Calculated properties

We ran r2SCAN+rVV10 on P21/m MoTe2(001) on Pmn21 Cu2MgSiSe4(110) and found that its shortest distance across is 3.06 Å and its interface dipole is -0.401 eV.
When SiO2(10-10) [P3221] with a Ru(10-11) [P63/mmc] overlayer is calculated with r2SCAN+rVV10, the shortest distance across is 2.09 Å.
We ran r2SCAN+rVV10 on Cmcm TiSi2(021) on R-3m Ca2AsI(0001) and found that its shortest distance across is 2.69 Å and its interface dipole is 0.605 eV.
When NdOCl(001) [P4/nmm] with an Au(100) [Fm-3m] overlayer is calculated with r2SCAN+rVV10, the shortest distance across is 2.92 Å and the interface dipole is 0.658 eV.
When Cmcm ZrSi2(021) on Pm-3m CsAu(110) is calculated with r2SCAN+rVV10, the shortest distance across is 2.39 Å and the interface dipole is 2.65 eV.
When Pm-3m LuMg(100) on Pnma LaBO3(101) is calculated with r2SCAN+rVV10, the shortest distance across is 2.26 Å and the interface dipole is 1.78 eV.
We ran r2SCAN+rVV10 on Ca3AsN(001) [Pnma] with a WSi2(001) [I4/mmm] overlayer, lattice match 2 and found that its shortest distance across is 2.63 Å and its interface dipole is 2.45 eV.
When RbCaF3(110) [Pm-3m] with a NbRu(101) [P4/mmm] overlayer, lattice match 4 is calculated with r2SCAN+rVV10, the shortest distance across is 2.05 Å and the interface dipole is 1.37 eV.
We ran r2SCAN+rVV10 on Te3SeO8(001) [P-1] with a TaSi2(10-10) [P6422] overlayer and found that its shortest distance across is 1.63 Å and its interface dipole is -1.16 eV.
When Pm-3m NiAl(110) on C2/c ZrMo2O8(001) is calculated with r2SCAN+rVV10, the shortest distance across is 1.88 Å and the interface dipole is -0.151 eV.
We ran r2SCAN+rVV10 on NaI(100) [Fm-3m] with a TiN(100) [Fm-3m] overlayer, lattice match 2 and found that its shortest distance across is 3.34 Å and its interface dipole is 0.167 eV.
When BaTiO3(100) [P4mm] with a Mo(110) [Im-3m] overlayer is calculated with r2SCAN+rVV10, the shortest distance across is 2.16 Å and the interface dipole is 0.31 eV.
When TaRuSb(110) [F-43m] with a PtCoO2(01-12) [R-3m] overlayer is calculated with r2SCAN+rVV10, the shortest distance across is 2.01 Å and the interface dipole is 0.89 eV.
When MgTiO3(10-14) [R-3] with a Ba3SiO5(112) [I4/mcm] overlayer is calculated with r2SCAN+rVV10, the shortest distance across is 1.88 Å.
We ran r2SCAN+rVV10 on K2Te(110) [Fm-3m] with a BiFeO3(11-20) [R3c] overlayer and found that its shortest distance across is 2.55 Å.
When LiF(100) [Fm-3m] with a TaN(100) [Fm-3m] overlayer is calculated with r2SCAN+rVV10, the shortest distance across is 2.24 Å and the interface dipole is 1.04 eV.
We ran r2SCAN+rVV10 on Pm-3m Pd3Sn(111) on R-3m Ge4As2Te7(0001) and found that its shortest distance across is 2.64 Å and its interface dipole is 0.44 eV.
When MnO(100) [Fm-3m] with a Mo3B2(100) [P4/mbm] overlayer is calculated with r2SCAN+rVV10, the shortest distance across is 1.92 Å and the interface dipole is 0.136 eV.
We ran r2SCAN+rVV10 on HfO2(110) [Pca21] with a BeF2(10-10) [P3121] overlayer and found that its shortest distance across is 1.49 Å.
When Pm-3m LaPd3(100) on Fm-3m CaSe(100) is calculated with r2SCAN+rVV10, the shortest distance across is 2.97 Å and the interface dipole is 1.22 eV.
We ran r2SCAN+rVV10 on Cu2MgSiS4(110) [Pmn21] with a Fe3O4(111) [Fd-3m] overlayer and found that its shortest distance across is 2.08 Å and its interface dipole is 0.16 eV.
When MgSiAs2(101) [I-42d] with a TiN(100) [Fm-3m] overlayer, lattice match 2 is calculated with r2SCAN+rVV10, the shortest distance across is 2.20 Å and the interface dipole is -1.60 eV.
We ran r2SCAN+rVV10 on P63/mmc Cd(10-10) on P21/c Ca3WO6(001) and found that its shortest distance across is 2.18 Å and its interface dipole is 1.94 eV.
We ran r2SCAN+rVV10 on ZnS(110) [F-43m] with a Tc(10-11) [P63/mmc] overlayer and found that its shortest distance across is 2.29 Å and its interface dipole is 0.71 eV.